- trigonal Ga5InP6 (No. 156): MACE-MPA-0+D3(BJ) (machine-learned potential) elastic stiffness constant C44 31.35 GPa, νH 0.297, empirically estimated Vickers hardness 5.733 GPa, longitudinal wave speed cL in a polycrystal 5.580 km/s, transverse elastic wave velocity in the polycrystal 2.997 km/s, Debye temperature from elastic constants 359.7 K
- tetragonal Zr5HfN6 (No. 123): PET-OMat-S (machine-learned potential) elastic stiffness constant C44 100.6 GPa, νH 0.271, longitudinal wave speed cL in a polycrystal 7.056 km/s, transverse elastic wave velocity in the polycrystal 3.953 km/s, Debye temperature from elastic constants 571.3 K
- hexagonal Li6AsSb (No. 187): PET-OMAD-S (machine-learned potential) elastic stiffness constant C44 16.25 GPa, νH 0.178, longitudinal wave speed cL in a polycrystal 4.786 km/s, transverse elastic wave velocity in the polycrystal 2.997 km/s, Debye temperature from elastic constants 378.3 K
- cubic SnBi12O20 (No. 197): HISS elastic stiffness constant C44 24.86 GPa, νH 0.272, longitudinal wave speed cL in a polycrystal 3.438 km/s, transverse elastic wave velocity in the polycrystal 1.923 km/s, Debye temperature from elastic constants 252.0 K
- trigonal Nb2Zr2CN (No. 156): PET-OMAD-S (machine-learned potential) elastic stiffness constant C44 33.51 GPa, νH 0.343, longitudinal wave speed cL in a polycrystal 5.708 km/s, transverse elastic wave velocity in the polycrystal 2.793 km/s, Debye temperature from elastic constants 379.9 K
- Rb2CaSe2O8 (R-3m), on the lattice of Rb2PbSe2O8: SevenNet-l3i5 (machine-learned potential) elastic stiffness constant C44 10.38 GPa, νH 0.297, longitudinal wave speed cL in a polycrystal 3.286 km/s, transverse elastic wave velocity in the polycrystal 1.765 km/s, Debye temperature from elastic constants 226.5 K
- tetragonal GaRu8 (No. 139): PET-OMat-S (machine-learned potential) elastic stiffness constant C44 166.1 GPa, νH 0.285, longitudinal wave speed cL in a polycrystal 6.044 km/s, transverse elastic wave velocity in the polycrystal 3.312 km/s, Debye temperature from elastic constants 456.7 K
- LiBaSb (P4/nmm): PET-MAD-S 1.6 (machine-learned potential) elastic stiffness constant C44 18.65 GPa, νH 0.227, longitudinal wave speed cL in a polycrystal 3.515 km/s, transverse elastic wave velocity in the polycrystal 2.090 km/s, Debye temperature from elastic constants 219.5 K